DFT results

YS2 (P21/c), at 300 K / r2SCAN / frequency below which heat is carried in 100 nm grains (50%) 82 cm-1 / frequency below which heat is carried in 100 nm grains (90%) 178 cm-1
(001)-oriented monoclinic Sr2PtSn2 surface (C2/m, monoclinic), SrSn-terminated, with Sr beneath / r2SCAN / outer atoms move out from slab middle (Sn) -0.06 Å / outer atoms move out from slab middle (Sr) 0.11 Å
rhombohedral Sr2LaTaO6 (R-3, rhombohedral) / HSE06+BSE (remark: doubtful) / binding energy of the lowest direct exciton 0.795 eV / energy of the lowest bright exciton 4.858 eV / refractive index at 589 nm with excitons 2.135
(114)-oriented tetragonal LiGa3As2Te2 surface (P-4m2, tetragonal) / r²SCAN+rVV10 / surface energy 0.59 J/m²
Ga2Al2PAs3 (Cm) / N12-SX / computed band gap 1.84 eV
trigonal NaAgMnBr6 (P312, trigonal) / r²SCAN+U+rVV10 / distance to the next valence band of its spin 0.00 eV
orthorhombic Zr3Ni2 (Immm, orthorhombic) / r2SCAN / interband ε2 (0.5 eV) 82 / interband ε2 (0.75 eV) 49 / interband ε2 (1 eV) 38 / interband ε2 (1.25 eV) 35 / interband ε2 (1.5 eV) 37 / interband ε2 (2 eV) 24
BaLaCoO4 (P212121) / r²SCAN+U / hole mass (along c) 12 m_e / hole mass (along a) 12 m_e / hole mass (along b) 14 m_e
magnesiochromite (magnesium chromite) / BLYP / formation energy -2.41 eV per atom [measured: formation enthalpy = -1784.1 kJ/mol (298 K)]
NaTmS2(10-14) [R-3m]/SrBi2Ta2O9(100) [Cmc21] / r²SCAN+rVV10 / shortest distance across 2.15 Å / interface dipole -1.41 eV
cubic Dy3Se4 (I-43d, cubic) / r2SCAN (remark: 4f levels left out) / computed band gap 0.00 eV
rhombohedral Sr7Nb6O21 (R-3, rhombohedral), neutral O vacancy, 18f (0.0, 0.44, 0.14), under oxygen-rich growth conditions / r2SCAN / unrelaxed formation energy 6.60 eV / change of net moment 0.0 μB
tetragonal ScMgPd14 (P4/mmm, tetragonal) / r2SCAN / reflectance (450 nm) 58 % / reflectance (550 nm) 62 % / reflectance (633 nm) 65 % / reflectance (650 nm) 65 %
orthorhombic Y3C (Immm, orthorhombic), substitutional Zr impurity at the Y site (site 1 of 2), on 1 of 27 sublattice sites / optB88-vdW / density of states within about 0.4 eV of the Fermi level 1.132 states/eV per atom
orthorhombic Nb2WSi6 (C222, orthorhombic) / r2SCAN / resistivity times mean free path along worst axis 35.7 ×10⁻¹⁶ Ω m²
cubic Sr6ZrO8 (Fm-3m, cubic), uniaxial strain ε = +3% along [111] / vdW-DF3-opt2 / energy relative to the unstrained cell 6.590 meV/atom / uniaxial stress, positive in tension 4.222 GPa
β-C2S, O interstitial / HSE06 (remark: further charges may be stable) / transition level above valence band (0/-2) 3.03 eV / transition level below conduction band (0/-2) 3.61 eV
(CuxAu1−x)2O (x = 0.625) (Pn-3m, cubic), disordered solid solution / HSE06 / computed band gap 1.57 eV
tetragonal La2GaSn8 (P4/mmm, tetragonal) / r2SCAN / width of hyperbolic range 0.00 eV / mean interband ε2 from 800 to 2500 nm 66
monoclinic C8H10MnN4O6 (P21/c, monoclinic) / r²SCAN+rVV10 / formation energy -0.57 eV per atom
melilite-type Sr2MgGe2O7 / r2SCAN / mean Bader charge (Sr) 1.67 e / mean Bader charge (Mg) 1.75 e / mean Bader charge (Ge) 2.40 e / mean Bader charge (O) -1.41 e
K2AgIn3Se6 (C2/c) / r²SCAN+rVV10 / electrons per atom (filled shells, K 3p) 6.0 / band centre from the valence band top (filled shells, K 3p) -13.34 eV / electrons per atom (filled shells, Ag 4d) 9.9 / band centre from the valence band top (filled shells, Ag 4d) -2.73 eV / electrons per atom (filled shells, In 5s) 1.0 / band centre from the valence band top (filled shells, In 5s) -5.82 eV
LaCrOSe2 (Pnma) / an independent-particle absorption spectrum (r²SCAN, shifted to HSE06's gap) (remark: by direct transitions alone, 0.48 eV above the indirect gap) / photon energy at which absorption reaches 1 per μm 1.76 eV
glassy Si0.53La0.29Al0.18O1.765 / HSE06 (remark: a learned potential made the glass) / computed gap with tail states 5.599 eV